Computed values

When L21 Cu2DyIn is calculated with DFT (r2SCAN), the Drude plasma energy is 5.0 eV, the root-mean-square Fermi velocity is 0.72 ×10⁶ m/s, the N(EF) for both spins is 0.34 per eV per atom, the electron-phonon coupling parameter λep is 0.34, the electron–phonon transport coupling constant λtr is 0.36 and the phonon energy at 50% of the integrated transport EPC strength λtr is 10 meV.

When tetragonal AsPd5Tl (P4/mmm) is calculated with PBEsol + spin-orbit coupling, the Drude plasma energy is 3.1 eV, the root-mean-square Fermi velocity is 0.64 ×10⁶ m/s, the N(EF) for both spins is 0.15 per eV per atom, the electron-phonon coupling parameter λep is 0.11, the electron–phonon transport coupling constant λtr is 0.11 and the phonon energy at 50% of the integrated transport EPC strength λtr is 13 meV.